Simulation summary

| crystal | symmetry | system | method | remark | result | experiment |
|---|---|---|---|---|---|---|
| LiPdS | Cmme, no. 67 | - | r2SCAN meta-GGA | - | crystallographic density Dx 4.81 g/cc; energy relative to competing phases 188 meV per atom; crystal binding energy relative to isolated atoms 3.61 eV/atom; Fermi-level density of states 0.35 per eV per atom | - |
| alpha-Sn | - | ε_[001] = +0.8%, uniaxial | GFN1-xTB (tight binding) | - | wavenumber of the lowest-lying optical phonon at the Brillouin zone centre (negative if imaginary) 213.3 cm-1 | - |
| TaIrCo2 | P4/mmm, no. 123 | - | r2SCAN meta-GGA | - | wavenumber of the lowest-lying optical phonon at the Brillouin zone centre (negative if imaginary) 128.9 cm-1 | - |
| Sc3Ti2N3O4 | I-4m2 | - | DFT (PBEsol) | - | conduction-band effective mass 0.65 m_0 | - |
| perovskite ErScO3 | - | - | r2SCAN meta-GGA | - | low-frequency dielectric constant 27.9 | - |
| r-BS | - | - | r2SCAN meta-GGA | - | calculated Eg 2.56 eV | optical gap = 3.1 eV (rhombohedral (r-BS), powder, absorption onset at 400 nm, p-type, UV-vis absorption) |
| Ta3BeB5 | R32, no. 155 | - | r2SCAN meta-GGA | - | formation energy -0.72 eV/atom | - |
| AsCl3 | P212121, no. 19 | - | r2SCAN+rVV10 | - | crystallographic density Dx 2.75 g/cc; energy relative to competing phases -171 meV per atom; crystal binding energy relative to isolated atoms 2.65 eV/atom | - |
| SbAs4 | C2/m, no. 12 | neutral As_{i}, in the antimony-rich limit, using a cell of 30 atoms | MACE-MPA-0 (machine-learned potential) | doubtful: it relaxed to a cell whose proportions differ from the given one's by over 8% | defect formation enthalpy ΔHf 1.71 eV | - |
| TlPbSe2 | P4/mmm, no. 123 | - | anisotropic Eliashberg theory in PBEsol | - | superconducting transition temperature from anisotropic Eliashberg theory 8.4 K | - |
| CrVO3 | P63/mmc | - | r2SCAN+U | - | total magnetic moment per atom 1.00 Bohr magnetons per atom | - |
| RhPt2Al2 | P4/mmm, no. 123 | - | r2SCAN meta-GGA | - | calculated Eg 0.00 eV | - |
| rosiaite-type PbSb2O6 | - | -1% (0001) biaxial strain | DFT (PBEsol) | - | wavenumber of the lowest-lying optical phonon at the Brillouin zone centre (negative if imaginary) 78.46 cm-1; lattice thermal conductivity (κxx + κyy + κzz)/3 at 300 K 5.477 W/(m K); κL perpendicular to c at 300 K 6.906 W/(m K); c-axis component of the lattice thermal conductivity tensor at 300 K 2.619 W/(m K); average lattice thermal conductivity of the isotopically pure crystal at 300 K 5.502 W/(m K) | - |
| TiNb2Sn | P42/mmc, no. 131 | - | r2SCAN meta-GGA | - | V/N 18.5 Å^3/atom | - |
| Hf2W3Re | P63/mmc | - | r2SCAN meta-GGA | - | crystallographic density Dx 16.90 g/cc; crystal binding energy relative to isolated atoms 7.61 eV/atom; Fermi-level density of states 0.48 per eV per atom | - |
| Rb3Mn2CAs2 | I4/mmm, no. 139 | - | r2SCAN meta-GGA | - | crystallographic density Dx 4.13 g/cc; energy relative to competing phases 70 meV per atom; crystal binding energy relative to isolated atoms 3.18 eV/atom | - |